Calculated properties

YAlC (Cmcm)
functional: r2SCAN+rVV10
EFG tensor eigenvalue Vzz for C: -0.96 ×10²¹ V/m²
ηQ(C): 0.77

ZrPd₅As (P4/mmm)
functional: r2SCAN
EFG tensor eigenvalue Vzz for Zr: 0.16 ×10²¹ V/m²
ηQ(Zr): 0.00
Zr quadrupolar coupling constant CQ (absolute value): 0.661 MHz
highest pure quadrupole resonance frequency of zirconium: 0.198 MHz
EFG tensor eigenvalue Vzz for As: 7.28 ×10²¹ V/m²
ηQ(As): 0.00